## VTe₄I in P-1, no. 2
HSE06 results
calculated monolayer band gap: 0.86 eV

## K₈NaLi₃As₄ in Imm2, no. 44
HSE06 results
calculated direct band gap: 0.921 eV